First-principles data

Formula; Space group; System; Functional; Remark; Result
TaNb₂Te₆H₃; Cm; -; HSE06+D3(BJ); -; lowest optical phonon at the zone centre (negative if imaginary) 111.6 cm⁻¹
Cs₂SrF₄; I4/mmm; under biaxial strain of -1% in the (001) plane; r2SCAN; -; "lowest optical phonon at the zone centre (negative if imaginary) 41.26 cm⁻¹; mean electronic relative permittivity 2.174; long-wavelength refractive index (mean over directions) 1.474; birefringence (extraordinary less ordinary index) 0.011"
Ta₆As₅P; P6̄2m; -; PBEsol; -; lowest optical phonon at the zone centre (negative if imaginary) 111.1 cm⁻¹
ordered Si₀.₁₂₅Ge₀.₈₇₅; P4̄m2; -1% [110] uniaxial strain; PBEsol; -; lowest optical phonon at the zone centre (negative if imaginary) 66.75 cm⁻¹
half-Heusler ScRhTe; -; +2.25% (001) biaxial strain, out-of-plane dimension fixed; PBEsol; -; lowest optical phonon at the zone centre (negative if imaginary) 158.3 cm⁻¹
SrNiCuSi; P-6m2; -; PET-OMat-S (machine-learned potential); -; lowest optical phonon at the zone centre (negative if imaginary) 46.48 cm⁻¹
TaCoNiCu; Pmmm; -; HSE06; doubtful: a missing or small moment may come from starting with too little spin, or none; lowest optical phonon at the zone centre (negative if imaginary) 125.0 cm⁻¹
Ba₃OS₂; P3̄m1; -; HSE06; -; lowest optical phonon at the zone centre (negative if imaginary) 51.68 cm⁻¹